Simulation summary

## chalcopyrite ZnGeAs₂, interstitial H (Hᵢ), in the growth that favours it most
r²SCAN with HSE06 band edges results
defect formation energy with EF halfway between the VBM and CBM: 1.78 eV

## InGaO₃ (indium gallium oxide) [R3̄], N incorporated on the O sublattice (NO), in the growth that favours it most
r²SCAN with HSE06 band edges results
remark: further charges may be stable
defect formation energy with EF halfway between the VBM and CBM: 2.85 eV

## chalcopyrite MgSiAs₂, P incorporated on the Si sublattice (PSi), in the growth that favours it most
r²SCAN with HSE06 band edges results
remark: further charges may be stable
defect formation energy with EF halfway between the VBM and CBM: 1.16 eV

## CaB₄S₇ [Pmn2₁], Fe incorporated on the Ca sublattice (FeCa), in the growth that favours it most
r²SCAN with HSE06 band edges results
defect formation energy with EF halfway between the VBM and CBM: 1.12 eV

## burpalite (ZrCaNa₂Si₂O₇F₂), P incorporated on the Si sublattice (PSi), site 4e at 0.1 0.12 0.67, in the growth that favours it most
r²SCAN with HSE06 band edges results
remark: further charges may be stable
defect formation energy with EF halfway between the VBM and CBM: -0.04 eV

## Ca3WO6 [R-3], Li on Ca's site, in the growth that favours it most
r²SCAN with HSE06 band edges results
defect formation energy with EF halfway between the VBM and CBM: 0.73 eV

## Ba₅SnTe₆ (barium tin telluride) [C2/m], K incorporated on the Ba sublattice (KBa), site 2a at 0 0 0, in the growth that favours it most
r²SCAN+rVV10 with HSE06 band edges results
remark: further charges may be stable
defect formation energy with EF halfway between the VBM and CBM: -0.16 eV

## HgZnS₂ (mercury zinc sulfide) [P4̄m2], F incorporated on the S sublattice (FS), in the growth that favours it most
r²SCAN with HSE06 band edges results
defect formation energy with EF halfway between the VBM and CBM: 0.59 eV

## AgCuZnSiTe4 [I-4], Mg on Cu's site, in the growth that favours it most
r²SCAN+rVV10 with HSE06 band edges results
remark: further charges may be stable
defect formation energy with EF halfway between the VBM and CBM: 0.89 eV

## AlGeP [P3m1], N incorporated on the P sublattice (NP), site 1b at 1/3 2/3 0.08, in the growth that favours it most
r²SCAN with HSE06 band edges results
defect formation energy with EF halfway between the VBM and CBM: 2.05 eV

## ErCuS₂ (erbium copper sulfide) [Pnma], Cu self-interstitial (Cuᵢ), in the growth that favours it most
r²SCAN with HSE06 band edges results
remark: further charges may be stable
defect formation energy with EF halfway between the VBM and CBM: 0.69 eV

## Sn₈Ba₁₃Si₆As₂₂ [I4̄2m], In incorporated on the Sn sublattice (InSn), in the growth that favours it most
r²SCAN+rVV10 with HSE06 band edges results
remark: further charges may be stable
defect formation energy with EF halfway between the VBM and CBM: 0.44 eV